formula  symmetry  case  functional  remark  result  measured
amorphous Si93La7 oxynitride with 16% N  -  -  a learned potential  -  density 2.689 g/cm³; number density 70.96 atoms/nm³; mean coordination of the cations 4.16  -
trigonal BaPtAsO6  P312  -  DFT-r2SCAN  -  density 6.40 g/cm³  -
triclinic MgMn8Si10O30  P1  -  DFT-r2SCAN  -  density 3.62 g/cm³; energy above competing phases 48 meV/atom; cohesive energy 5.89 eV/atom  -
rhombohedral Y2In2GaN5  R-3m  -  DFT-r2SCAN  -  density 7.127 g/cm³; mean distance to the nearest neighbour 2.323 Å; lattice constant a 3.342 Å; lattice constant c 39.54 Å; mean distance from the Y site to its 6 nearest neighbours 2.373 Å  -
amorphous Zr0.44Y0.28Hf0.15Si0.13O1.86  -  -  r2SCAN+rVV10  a learned potential made the glass  density 5.621 g/cm³; Young's modulus 123.070 GPa; mean coordination of the cations 6.127; mean bond length 2.140 Å; formation energy -3.648 eV/atom  -
Ti2NbO6  C2  -  DFT-r2SCAN  -  density 4.87 g/cm³; cohesive energy 6.74 eV/atom  -
hexagonal Mo3Ni3P2S  P-62m  -  DFT-r2SCAN  -  density 8.44 g/cm³; cohesive energy 4.94 eV/atom; states at Fermi level 0.938 per eV per atom  -
monoclinic TaNbCr3Co  P2/c  periodic 2/2 multilayer  DFT-PBEsol  -  density 10.31 g/cm³; mean distance to the nearest neighbour 2.509 Å; lattice constant a 4.904 Å; lattice constant b 9.445 Å; lattice constant c 8.185 Å; β of the conventional cell 123.8 °  -
amorphous As33Se30Si37  -  -  r2SCAN+rVV10  a learned potential made the glass  density 3.72 g/cm³  -
rhombohedral Sc2Zr5B12N  R-3m  -  DFT-r2SCAN  -  density 5.53 g/cm³; energy above competing phases 16 meV/atom; states at Fermi level 0.13 per eV per atom  -
trigonal Ba9Bi2S6  P-31m  -  r2SCAN+rVV10  -  density 4.70 g/cm³; energy above competing phases 94 meV/atom; cohesive energy 4.54 eV/atom  -
orthorhombic La4O4Te3  Amm2  -  DFT-r2SCAN  -  density 6.43 g/cm³  -
monoclinic TiV2WSb4O20  P2  -  r2SCAN+rVV10  -  density 5.56 g/cm³; cohesive energy 5.14 eV/atom  -
monoclinic CsPdF4  C2/c  -  DFT-r2SCAN  -  density 5.06 g/cm³; energy above competing phases 31 meV/atom; cohesive energy 3.46 eV/atom  -
orthorhombic BaSr3Ti4O12  Amm2  -  DFT-r2SCAN  -  density 5.321 g/cm³; mean distance to the nearest neighbour 2.087 Å; lattice constant a 7.858 Å; lattice constant b 7.862 Å; lattice constant c 7.916 Å; mean distance from the Ti site to its 6 nearest neighbours 1.971 Å  -
hexagonal V3GaC2  P63/mmc  -  DFT-r2SCAN  -  density 6.31 g/cm³; energy above competing phases -4 meV/atom; cohesive energy 5.95 eV/atom; states at Fermi level 0.57 per eV per atom  -
amorphous Si0.7Zn0.3O1.7  -  -  r2SCAN+rVV10  a learned potential made the glass  density 2.89 g/cm³  -
monoclinic PAt3O4  P2/c  -  r2SCAN+rVV10  -  density 6.27 g/cm³; energy above competing phases -76 meV/atom  -
amorphous S31Sb15Se54  -  -  r2SCAN+rVV10  -  density 4.032 g/cm³; Young's modulus 13.825 GPa; mean bond length 2.410 Å  -
defect chalcopyrite CdGa2Se4  I-4  -  DFT-r2SCAN  -  density 5.16 g/cm³; energy above competing phases -19 meV/atom; cohesive energy 3.16 eV/atom  density 5.32 g/cm³ (defect chalcopyrite)
monoclinic Pb2V3O9  Cc  -  r2SCAN+U  -  density 6.17 g/cm³  -
amorphous Al8Si35Zr57  -  -  DFT-r2SCAN  a learned potential made the glass  density 5.530 g/cm³; formation energy -0.596 eV/atom  -
tetragonal ZnGa2GeN4  I-4  -  DFT-r2SCAN  -  density 6.11 g/cm³; energy above competing phases 18 meV/atom; cohesive energy 4.25 eV/atom  -
HgPdPt2S4  P42/mmc  -  DFT-r2SCAN  -  density 8.44 g/cm³; energy above competing phases 87 meV/atom; cohesive energy 3.81 eV/atom  -
tetragonal CaPb(AsO4)2  I-4m2  -  DFT-r2SCAN  -  density 5.59 g/cm³; energy above competing phases 79 meV/atom; cohesive energy 4.41 eV/atom  -
amorphous Al0.42Zr0.26Si0.25Ti0.07O1.79  -  -  r2SCAN+rVV10  a learned potential made the glass  density 3.581 g/cm³; Young's modulus 110.802 GPa; mean coordination of the cations 4.893; mean bond length 1.884 Å; formation energy -3.243 eV/atom  -
amorphous Ti40Co31Zr16B13  -  -  DFT-r2SCAN  a learned potential made the glass  density 6.222 g/cm³; formation energy -0.188 eV/atom  -
tetragonal Y2ZrMoO8  I-4  -  DFT-r2SCAN  -  density 5.47 g/cm³; energy above competing phases 17 meV/atom; cohesive energy 6.85 eV/atom  -
amorphous As14Sb16Se70  -  -  r2SCAN+rVV10  -  density 4.765 g/cm³; mean bond length 2.509 Å; formation energy -0.058 eV/atom  -
hexagonal Y2NbCu6  P6/mmm  -  DFT-r2SCAN  -  density 7.541 g/cm³; mean distance to the nearest neighbour 2.584 Å; lattice constant a 7.441 Å; lattice constant c 2.994 Å; mean distance from the Nb site to its 12 nearest neighbours 2.852 Å  -
Co5PdSe8  F-43m  -  DFT-r2SCAN  -  density 6.84 g/cm³  -
Sr4IrO6  R-3c  -  DFT-r2SCAN  -  density 6.51 g/cm³; energy above competing phases -22 meV/atom; cohesive energy 5.35 eV/atom  -